Computed values

| crystal | space group | case | method | change in total magnetization [μ_B] |
|---|---|---|---|---|
| orthorhombic TiOCl | Pmmn, no. 59 | neutral vacant Cl site, Cl-rich | r2SCAN+U+rVV10 | 1 |